Simulation summary

monoclinic copper vanadium telluride Cu₂VTe₃ (space group P2₁/m, no. 11) | PBEsol+DMFT | Sommerfeld coefficient: 55.548 mJ/(mol K²)
tetragonal tantalum copper boride Ta₄CuB (space group P4/mcc, no. 124) | DFT (r2SCAN) | energy above the ground-state hull: 16 meV atom⁻¹ | atomization energy per atom: 7.28 eV atom⁻¹ | density of states at the Fermi level: 0.53 per eV per atom | Sommerfeld parameter γ from the bare DOS at EF: 7.56 mJ/(mol K²) | density ρ: 15 g/cm3 | DFT+SOC formation energy: -0.301 eV atom⁻¹
orthorhombic Hf-Ir-Pt compound Hf₂Ir₅Pt (space group Pbam, no. 55) | DFT (r2SCAN) | energy above the ground-state hull: 0.0 meV atom⁻¹ | atomization energy per atom: 7.66 eV atom⁻¹ | density of states at the Fermi level: 0.48 per eV per atom | Sommerfeld parameter γ from the bare DOS at EF: 9.04 mJ/(mol K²) | density ρ: 20.38 g/cm3 | DFT+SOC formation energy: -0.895 eV atom⁻¹
tetragonal Ag-Co-Al compound Ag₃CoAl₄ (space group P4/mmm, no. 123) | PBEsol+DMFT | Sommerfeld coefficient: 10.368 mJ/(mol K²)
orthorhombic Rh-Ir-Zn compound RhIrZn₆ (space group Pmm2, no. 25) | DFT (r2SCAN) | energy above the ground-state hull: 17 meV atom⁻¹ | atomization energy per atom: 2.99 eV atom⁻¹ | density of states at the Fermi level: 0.35 per eV per atom | Sommerfeld parameter γ from the bare DOS at EF: 6.64 mJ/(mol K²) | density ρ: 10.51 g/cm3 | DFT+SOC formation energy: -0.308 eV atom⁻¹
rhombohedral Sr-Pt compound Sr₂Pt₇ (space group R-3m, no. 166) | DFT (r2SCAN) | energy above the ground-state hull: 0.0 meV atom⁻¹ | atomization energy per atom: 5.54 eV atom⁻¹ | density of states at the Fermi level: 0.45 per eV per atom | Sommerfeld parameter γ from the bare DOS at EF: 9.63 mJ/(mol K²) | density ρ: 14.9 g/cm3 | DFT+SOC formation energy: -0.692 eV atom⁻¹
hexagonal Ca-Nb-Sn compound CaNb₆Sn₆ (space group P6/mmm, no. 191) | DFT (r2SCAN) | energy above the ground-state hull: 0.0 meV atom⁻¹ | atomization energy per atom: 4.92 eV atom⁻¹ | density of states at the Fermi level: 0.38 per eV per atom | Sommerfeld parameter γ from the bare DOS at EF: 11.6 mJ/(mol K²) | density ρ: 7.71 g/cm3 | DFT+SOC formation energy: -0.284 eV atom⁻¹
orthorhombic Os-Pt compound Os₅Pt (space group Cmmm, no. 65) | r²SCAN, harmonic | first phonon band gap edge ratio from r2SCAN (upper/lower, 1 when there is no gap): 1 | r2SCAN zero-point vibrational energy: 26.6 meV atom⁻¹ | vibrational contribution to the entropy at 298 K using the r²SCAN functional: 211.2 J/(mol K)
cubic Hf-Ni-Pd-Ga compound HfNiPdGa (space group F-43m, no. 216) | DFT (r2SCAN) | energy above the ground-state hull: 100 meV atom⁻¹ | atomization energy per atom: 5.10 eV atom⁻¹ | density of states at the Fermi level: 0.61 per eV per atom | Sommerfeld parameter γ from the bare DOS at EF: 5.72 mJ/(mol K²) | density ρ: 11.42 g/cm3 | DFT+SOC formation energy: -0.607 eV atom⁻¹
monoclinic NiLaTeO₆ (space group C2, no. 5) | r²SCAN+U | lattice vibrational entropy at 50 K: 13.5 J/(mol K) | lattice vibrational entropy at 100 K: 45.0 J/(mol K) | lattice vibrational entropy at 200 K: 112.5 J/(mol K) | lattice vibrational entropy at 298 K: 172.8 J/(mol K) | lattice vibrational entropy at 600 K: 306.0 J/(mol K) | lattice vibrational entropy at 1000 K: 414.9 J/(mol K)
tetragonal titanium molybdenum silicide Ti₅MoSi₂ (space group P-4m2, no. 115) | PBEsol+DMFT | Sommerfeld coefficient: 28.312 mJ/(mol K²)
tetragonal vanadium manganese germanide VMn₂Ge (space group P4/mmm, no. 123), (100) biaxial strain, ε = -2.4% | PBEsol+DMFT | Sommerfeld coefficient: 15.152 mJ/(mol K²)
hexagonal Ta-Rh compound TaRh₃ (space group P6₃/mmc, no. 194) | PBEsol+DMFT | Sommerfeld coefficient: 6.728 mJ/(mol K²)
tetragonal cesium rubidium chromium bromide Cs₂RbCr₂Br₇ (space group I4/mmm, no. 139) | r²SCAN+U+rVV10 | energy above the ground-state hull: 26 meV atom⁻¹ | density of states at the Fermi level: 0.18 per eV per atom | Sommerfeld parameter γ from the bare DOS at EF: 5.2 mJ/(mol K²) | density ρ: 4.33 g/cm3
K2TeO3 (space group P-3) | DFT (r2SCAN) | Cv (T = 50 K): 47.4 J/(mol K) | Cv (T = 100 K): 85.2 J/(mol K) | Cv (T = 200 K): 114.0 J/(mol K) | Cv (T = 298 K): 127.2 J/(mol K) | Cv (T = 600 K): 142.2 J/(mol K) | Cv (T = 1000 K): 147.0 J/(mol K)
Heusler InCu₂Gd | DFT (r2SCAN) | energy above the ground-state hull: 41 meV atom⁻¹ | atomization energy per atom: 3.88 eV atom⁻¹ | density of states at the Fermi level: 0.35 per eV per atom | Sommerfeld parameter γ from the bare DOS at EF: 3.24 mJ/(mol K²) | density ρ: 9.08 g/cm3
monoclinic Ca-Pt-Al-Sn compound Ca₂Pt₂AlSn₃ (space group Cm, no. 8) | DFT (r2SCAN) | energy above the ground-state hull: 42 meV atom⁻¹ | atomization energy per atom: 4.44 eV atom⁻¹ | density of states at the Fermi level: 0.28 per eV per atom | Sommerfeld parameter γ from the bare DOS at EF: 5.20 mJ/(mol K²) | density ρ: 8.07 g/cm3 | DFT+SOC formation energy: -0.812 eV atom⁻¹
rhombohedral indium selenide In₃Se₄ (space group R-3m, no. 166) | r²SCAN+rVV10, harmonic, at constant volume | Cv (r2SCAN, harmonic, T = 298 K): 168.7 J/(mol K)
monoclinic Ta-V-Mo compound Ta₂V₃Mo₆ (space group C2/m, no. 12) | DFT (r2SCAN) | energy above the ground-state hull: 81 meV atom⁻¹ | atomization energy per atom: 5.87 eV atom⁻¹ | density of states at the Fermi level: 0.62 per eV per atom | Sommerfeld parameter γ from the bare DOS at EF: 16.1 mJ/(mol K²) | density ρ: 10.69 g/cm3 | DFT+SOC formation energy: -0.084 eV atom⁻¹
PrPt2 (space group Fd-3m) | DFT (r2SCAN) (remark: 4f levels left out) | energy above the ground-state hull: 0.0 meV atom⁻¹ | density of states at the Fermi level: 0.26 per eV per atom | Sommerfeld parameter γ from the bare DOS at EF: 1.83 mJ/(mol K²) | density ρ: 14.93 g/cm3 | DFT+SOC formation energy: -1.082 eV atom⁻¹
orthorhombic scandium titanium phosphide Sc₃TiP₄ (space group Cmmm, no. 65) | DFT (r2SCAN) | energy above the ground-state hull: 32 meV atom⁻¹ | atomization energy per atom: 5.35 eV atom⁻¹ | density of states at the Fermi level: 0.27 per eV per atom | Sommerfeld parameter γ from the bare DOS at EF: 5.04 mJ/(mol K²) | density ρ: 3.57 g/cm3
orthorhombic La-Ni-Al compound La₃Ni₂Al₂ (space group Pbcm, no. 57) | DFT (r2SCAN) | energy above the ground-state hull: 40 meV atom⁻¹ | atomization energy per atom: 4.46 eV atom⁻¹ | density of states at the Fermi level: 0.76 per eV per atom | Sommerfeld parameter γ from the bare DOS at EF: 12.53 mJ/(mol K²) | density ρ: 6.05 g/cm3
hexagonal Ni-Co-In compound Ni₂Co₃In₃ (space group P-62m, no. 189) | PBEsol+DMFT | Sommerfeld coefficient: 160.48 mJ/(mol K²)
cubic sodium gadolinium copper oxide NaGdCu₆O₈ (space group Pm-3, no. 200), element: Cu | harmonic phonons (r²SCAN+U, with PBEsol+U's Born charges) | first phononic bandgap edge ratio f_upper/f_lower from r2SCAN+U (1 when there is no gap): 1 | r2SCAN+U ZPE: 58.9 meV atom⁻¹ | vibrational contribution to the entropy at T = 298 K from r2SCAN with a Hubbard U correction: 326 J/(mol K) | phonon heat capacity at 298 K in the harmonic approximation (r2SCAN+U): 323 J/(mol K) | Cu-projected mean phonon frequency from r2SCAN+U: 215 cm^-1 | average force constant of copper (r²SCAN+U): 212 N/m
TaP (space group P-6m2) | DFT (r2SCAN) | energy above the ground-state hull: 5 meV atom⁻¹ | atomization energy per atom: 6.69 eV atom⁻¹ | density of states at the Fermi level: 0.14 per eV per atom | Sommerfeld parameter γ from the bare DOS at EF: 0.68 mJ/(mol K²) | density ρ: 11.15 g/cm3 | DFT+SOC formation energy: -1.022 eV atom⁻¹ [measured: TaP (tetragonal, I41md): density 11.15 g/cm³]
hexagonal titanium telluride TiTe₂ (space group P6₃mc, no. 186) | PBEsol+DMFT | Sommerfeld coefficient: 4.665 mJ/(mol K²)
hexagonal Cs₂S₂O₆ (space group P6₃mc, no. 186) | DFT (r2SCAN) | lattice vibrational entropy at 50 K: 60 J/(mol K) | lattice vibrational entropy at 100 K: 127 J/(mol K) | lattice vibrational entropy at 200 K: 219 J/(mol K) | lattice vibrational entropy at 298 K: 285 J/(mol K) | lattice vibrational entropy at 600 K: 424 J/(mol K) | lattice vibrational entropy at 1000 K: 541 J/(mol K)
tetragonal Sr-Ca-Mg compound Sr₂Ca₈Mg (space group P4/mmm, no. 123) | DFT (r2SCAN) | energy above the ground-state hull: 83 meV atom⁻¹ | atomization energy per atom: 1.93 eV atom⁻¹ | density of states at the Fermi level: 1.20 per eV per atom | Sommerfeld parameter γ from the bare DOS at EF: 31.1 mJ/(mol K²) | density ρ: 1.74 g/cm3
hexagonal Zr₅As₃S (space group P6₃/mcm, no. 193) | DFT (r2SCAN) | energy above the ground-state hull: 98 meV atom⁻¹ | atomization energy per atom: 5.72 eV atom⁻¹ | density of states at the Fermi level: 0.49 per eV per atom | Sommerfeld parameter γ from the bare DOS at EF: 10.44 mJ/(mol K²) | density ρ: 7.10 g/cm3
tetragonal Hf-Mo-Co-Al compound Hf₂MoCo₆Al₃ (space group P4/mmm, no. 123) | PBEsol+DMFT | Sommerfeld coefficient: 50.10 mJ/(mol K²)
monoclinic scandium tungsten germanide Sc₂W₃Ge₄ (space group P2₁/c, no. 14) | DFT (r2SCAN) | energy above the ground-state hull: 48 meV atom⁻¹ | atomization energy per atom: 5.62 eV atom⁻¹ | density of states at the Fermi level: 0.34 per eV per atom | Sommerfeld parameter γ from the bare DOS at EF: 7.11 mJ/(mol K²) | density ρ: 10.43 g/cm3 | DFT+SOC formation energy: -0.335 eV atom⁻¹
tetragonal copper magnesium iron oxide CuMg₁₄FeO₁₆ (space group P4/mmm, no. 123) | r²SCAN+U | energy above the ground-state hull: 39 meV atom⁻¹ | density of states at the Fermi level: 0.09 per eV per atom | Sommerfeld parameter γ from the bare DOS at EF: 6.4 mJ/(mol K²) | density ρ: 3.96 g/cm3